Calculated properties

1. Co1 Sc1 Te1 (No. 216): DFT (r2SCAN) mean onsite force constant of the cobalt atoms 133 N/m, mean onsite force constant of the scandium atoms 147 N/m, mean onsite force constant of the tellurium atoms 182 N/m
2. Cu2 P1 Ti1 (No. 141): DFT (r2SCAN) perceptual lightness L* 78, CIELAB red-green coordinate a* 0.00, CIELAB yellow-blue coordinate b* 4, chroma C* 4
3. Ca2 F8 Zr1 (No. 121): DFT (r2SCAN) incompressibility 91 GPa
4. LaMnCuC (P4/nmm): DFT (r2SCAN) intraband plasma frequency 1.50 eV, Fermi velocity vF (rms) 2.17 ×10⁵ m/s, ρλ 51.6 ×10⁻¹⁶ Ω m², smallest principal plasma frequency 0.99 eV, maximum plasma frequency 1.70 eV, product of resistivity and electron mean free path along the most favourable axis 42.2 ×10⁻¹⁶ Ω m²
5. Y2Mo2O7 (Fd-3m), Sr substituting for Y, 1 in 8: DFT-PBEsol DOS within ~0.4 eV of EF 0.321 states/eV per atom, spin polarization P close to the Fermi level 77.79 %, total spin magnetic moment of the cell 15 Bohr magnetons, largest on-site spin moment 1.212 Bohr magnetons
6. hexagonal BN(0001)/MoSe2(0001) heterojunction: r2SCAN+rVV10 with HSE06 band edges band offset VBM(BN) − VBM(MoSe2) -1.44 eV, band offset CBM(BN) − CBM(MoSe2) 2.68 eV
7. Pd4Au4Sn (I4/mmm): DFT (r2SCAN) palladium 4d occupation number per atom 9.4, centre of gravity of the occupied Pd 4d states with respect to the Fermi energy -2.35 eV, gold 5d occupation number per atom 9.7, centre of gravity of the occupied Au 5d states with respect to the Fermi energy -4.48 eV, tin 5s occupation number per atom 1.5, centre of gravity of the occupied Sn 5s states with respect to the Fermi energy -7.81 eV
8. C5 Hf5 Ti1 (No. 12): DFT (r2SCAN) optical reflectivity R at 450 nm 44 %, optical reflectivity R at 550 nm 47 %, optical reflectivity R at 633 nm 51 %, optical reflectivity R at 650 nm 50 %
9. FeBO3(0001)/K2Pt(111) interface: r2SCAN+rVV10 work of separation per unit area 0.747 J m-2, minimum interfacial distance 2.54 Å, interfacial dipole energy 3.47 eV
10. Br4 Hg1 Li2 (No. 82): hybrid DFT (HSE06) incompressibility 11 GPa
11. Ho10 Sb1 Te11 (No. 2), no spin: r2SCAN+rVV10 (remark: 4f levels left out) calculated band gap Eg 0.0 eV
12. Hf1 La2 N2 S2 (No. 139): DFT (r2SCAN) effective mass of electrons 0.47 m0
13. Al1 La1 O3 (No. 11): WC (remark: doubtful: it includes the strain energy of another functional's geometry) ΔEf -3.3 eV atom⁻¹; vs observed: La2Al2O6 (R-3c): formation enthalpy = -3588 kJ/mol (298 K)
14. Mg1 Ni2 O4 (No. 63): r2SCAN+U volume dependence of the magnetic moment, ∂ln m/∂ln V 1.19, bulk modulus under hydrostatic loading 191 GPa
15. Si0.8B0.2O1.9/InGaAs2 insulator-semiconductor interface: DFT (r2SCAN) (remark: a learned potential made the glass; this method failed its lab check) density ρ of the insulating film 2.177 g/cm^3, insulator's high-frequency relative permittivity ε∞ 2.142
16. Ca3 Fe2 Hf2 O12 Si1 (No. 142): r2SCAN+U iron 3d occupation number per atom 5.7, centre of gravity of the occupied Fe 3d states with respect to the top of the valence band -4.94 eV, hafnium 5d occupation number per atom 1.7, centre of gravity of the occupied Hf 5d states with respect to the top of the valence band -3.28 eV, silicon 3p occupation number per atom 0.9, centre of gravity of the occupied Si 3p states with respect to the top of the valence band -4.60 eV
17. KNdPdO3 (C2/m): DFT (r2SCAN) minimum palladium–oxygen bond distance d_min 1.99 Å, minimum neodymium–oxygen bond distance d_min 2.35 Å, minimum potassium–oxygen bond distance d_min 2.66 Å
18. S2 Se1 Te1 Zn4 (No. 156): DFT-PBEsol unit-cell edge length a 3.963 Å, unit-cell parameter c 13.00 Å
19. Bi1 Sc1 Zr1 (No. 129): PBEsol + spin-orbit coupling SC gap 0.085 meV, London penetration depth λL 72 nm, ξ 550 nm, Sommerfeld constant γ including the electron-phonon factor (1 + λ) 9.7 mJ/(K² mol of formula units), Fermi-level density of states g(EF) summed over spin 0.94 per eV per atom, plasma energy ħω_p 3.3 eV
20. S3 Se1 Ti1 Zr1 (No. 8): rVV10 (remark: without LO-TO splitting) maximum zone-center phonon frequency (no LO-TO splitting) 320 cm⁻¹
21. Mo1 Nb4 Zr1 (No. 12): DFT (r2SCAN) ΔEf 0.0 eV atom⁻¹
22. O5 V2 (No. 9), oxygen vacancy, site 4a at 0.52 0.16 0.02: r2SCAN with HSE06 band edges (remark: further charges may be stable) PL band width W(300 K) for hole capture by the +1 state 0.67 eV
23. Ba4GeBr4 (C2/m): r2SCAN+rVV10 mh* along b 0.63 m0, hole effective mass mh* at 25° to the [101] axis 5.5 m0
24. La2 N5 Ti1 V1 (No. 36): DFT (r2SCAN) absolute value of the nuclear quadrupole coupling constant of vanadium 5.38 MHz, V NQR frequency ν_NQR (highest line) 1.07 MHz
25. MgZnIn (P-62m): DFT-PBEsol ΔEf -0.1 eV atom⁻¹
26. Mn1 O4 Sn1 (No. 119), at 600 K: r2SCAN+U phonon thermal conductivity along the a axis 7.1 W m-1 K-1, lattice thermal conductivity along the b axis 7.1 W m-1 K-1, κL,c 4.8 W m-1 K-1
27. Al5 Li1 S8 (No. 216): DFT (r2SCAN) ΔEf -1.3 eV atom⁻¹
28. Ba4SbAsBr2 (P2/m): r2SCAN+rVV10 effective mass of electrons 0.45 m0
29. O12 W1 Y6(11-20) surface (No. 148), top layer Y, then O, from the bulk band edges: DFT (r2SCAN) valence band maximum below the vacuum level 4.3 eV
30. Ba2 Fe1 Hf1 O6 (No. 225): r2SCAN+U rigidity modulus 74.1 GPa, elastic modulus (E) 191 GPa, Poisson's ratio 0.29, density ρ 7.47 g/cm^3, bulk modulus under hydrostatic loading 153 GPa, Ranganathan–Ostoja-Starzewski anisotropy index 0.90
31. Mg2CdSe3 (Cc): G0W0 with spin-orbit coupling calculated band gap Eg 3.4 eV
32. DyRuSi (Pnma): DFT (r2SCAN) perceptual lightness L* 74, CIELAB red-green coordinate a* 3, CIELAB yellow-blue coordinate b* 1, chroma C* 4